Computed values

According to DFT-PBE, Y6CoNi [Pmc21] has a volume of the conventional unit cell of 417.1 Å³ and a number of formula units Z of 2.
At the DFT-r2SCAN level, Tl2CdZrS4 [C2/c] shows a volume of the conventional unit cell of 775.4 Å³, a number of formula units Z of 4 and a volume per atom of 24.23 Å³.
At the PET-MAD-S 1.6 (machine-learned potential) level, Al2SeS [P2/m] shows a volume of the conventional unit cell (8 atoms) of 197.0 Å³.
According to DFT-r2SCAN, Te2S3 [P3_221] has a volume of the conventional unit cell of 455.2 Å³ and a number of atoms in the cell of 15.
At the revPBE+D3(BJ) level, anti-CdCl2-type Cs2O shows a volume of the conventional unit cell (hexagonal axes) of 305.3 Å³ and a number of atoms in the cell of 9.
According to DFT-r2SCAN, AlInO3 [P6_3/mmc] has a volume of the conventional unit cell of 108.7 Å³, a number of formula units Z of 2 and a volume per atom of 10.87 Å³.
According to DFT-r2SCAN, Ra2NiCoS4 [P4mm] has a volume of the conventional unit cell (Z = 1) of 192.8 Å³.
According to HISS+SOC, Mg2BeZnSe4 [I-42m] has a volume of the conventional unit cell (Z = 2) of 363.9 Å³.
At the DFT-r2SCAN level, CrAl4 [Im-3m] shows a volume of the conventional unit cell (Z = 2) of 181.6 Å³.
According to DFT-r2SCAN, Mo2FeGaN [P4/mmm] has a volume of the conventional unit cell (5 atoms) of 63.45 Å³ and a volume per atom of 12.69 Å³.
At the DFT-PBE level, Tb2CoGe2 [C2/m] shows a volume of the conventional unit cell (20 atoms) of 401.4 Å³.
At the DFT-PBEsol level, SrSnO3 [Imma] shows a volume of the conventional unit cell of 265.9 Å³ and a number of formula units Z of 4.
At the DFT-PBEsol level, CdSn3O4 [Pm-3m] shows a volume of the conventional unit cell of 121.9 Å³, a number of formula units Z of 1 and a volume per atom of 15.23 Å³.
At the DFT-r2SCAN level, cubic double perovskite Ba2ZnUO6 shows a volume of the conventional unit cell of 592.4 Å³ and a number of formula units Z of 4.
According to DFT-PBE, Si3N2P2 [Pm] has a volume of the conventional unit cell of 191.6 Å³ and a number of formula units Z of 2.
At the DFT-r2SCAN level, MnV4S8 [P6_3/mmc] shows a volume of the conventional unit cell (26 atoms) of 445.6 Å³ and a volume per atom of 17.14 Å³.